## Ac3TaO7 [#63]
r²SCAN+SOC results
magnitude of the valence-band spin splitting: 0.00 meV
VB spin-splitting coefficient α: 0.00 eV Å
energy separation of the spin-split conduction bands: 0.00 meV
spin-splitting coefficient α_CB: 0.00 eV Å

## Rb3NpO4(OH)2·3H2O [#15]
r²SCAN+SOC results
magnitude of the valence-band spin splitting: 0.00 meV
VB spin-splitting coefficient α: 0.00 eV Å
energy separation of the spin-split conduction bands: 0.00 meV
spin-splitting coefficient α_CB: 0.00 eV Å

## NaH6TeO6F [R3]
r²SCAN+SOC results
magnitude of the valence-band spin splitting: 2 meV
energy separation of the spin-split conduction bands: 0.00 meV

## HgZrSe2 [#166]
r²SCAN+SOC results
magnitude of the valence-band spin splitting: 0.00 meV
VB spin-splitting coefficient α: 0.00 eV Å
energy separation of the spin-split conduction bands: 0.00 meV
spin-splitting coefficient α_CB: 0.00 eV Å

## BiPdSbO6 [P-31c]
r²SCAN+SOC results
magnitude of the valence-band spin splitting: 0.00 meV
VB spin-splitting coefficient α: 0.00 eV Å
energy separation of the spin-split conduction bands: 0.00 meV
spin-splitting coefficient α_CB: 0.00 eV Å

## NaAcS2 [#141]
r²SCAN+SOC results
magnitude of the valence-band spin splitting: 0.00 meV
VB spin-splitting coefficient α: 0.00 eV Å
energy separation of the spin-split conduction bands: 0.00 meV
spin-splitting coefficient α_CB: 0.00 eV Å

## C14H12BClN2O2 [#12]
r²SCAN+SOC results
magnitude of the valence-band spin splitting: 0.00 meV
VB spin-splitting coefficient α: 0.00 eV Å
energy separation of the spin-split conduction bands: 0.00 meV
spin-splitting coefficient α_CB: 0.00 eV Å

## Li10ZnP4S16 [#1]
r²SCAN+SOC results
magnitude of the valence-band spin splitting: 0.00 meV
energy separation of the spin-split conduction bands: 2 meV

## Ba2In2Si3O10S [#29]
r²SCAN+SOC results
magnitude of the valence-band spin splitting: 5 meV
VB spin-splitting coefficient α: 0.06 eV Å
energy separation of the spin-split conduction bands: 0.00 meV

## C2H2O4 [#14]
r²SCAN+SOC results
magnitude of the valence-band spin splitting: 0.00 meV
VB spin-splitting coefficient α: 0.00 eV Å
energy separation of the spin-split conduction bands: 0.00 meV
spin-splitting coefficient α_CB: 0.00 eV Å

## ScV3O9 [C2/c]
r²SCAN+SOC results
magnitude of the valence-band spin splitting: 0.00 meV
VB spin-splitting coefficient α: 0.00 eV Å
energy separation of the spin-split conduction bands: 0.00 meV
spin-splitting coefficient α_CB: 0.00 eV Å

## K2AgAlAs2 [#72]
r²SCAN+SOC results
magnitude of the valence-band spin splitting: 0.00 meV
VB spin-splitting coefficient α: 0.00 eV Å
energy separation of the spin-split conduction bands: 0.00 meV
spin-splitting coefficient α_CB: 0.00 eV Å